First-principles data

Cs2CuAlBr6 (space group P4/mmm); PET-OMAD-S (machine-learned potential); cell volume V: 287.9 Å³; number of formula units Z: 1
Pd; LDA; cell volume V: 56.30 Å³; number of atoms in the cell: 4
LiGa2AlTe3 (space group P2/c); r2SCAN+rVV10; cell volume V (Z = 4): 804.4 Å³
AgGa2 (space group P4/mmm); GGA-PBE; cell volume V: 56.67 Å³; number of formula units Z: 1
Au5Sn (space group R32); GGA-PBE; cell volume V (hexagonal axes, 18 atoms): 340.6 Å³
V3Ir (space group Fm-3m); GGA-PBEsol; cell volume V: 208.8 Å³; number of formula units Z: 4
rock salt MgSe (space group Fm-3m); PET-MAD-S 1.6 (machine-learned potential); cell volume V: 164.2 Å³; number of formula units Z: 4
MoCo3Si4 (space group R3); GFN1-xTB (tight binding); cell volume V (hexagonal axes): 313.4 Å³; number of formula units Z: 3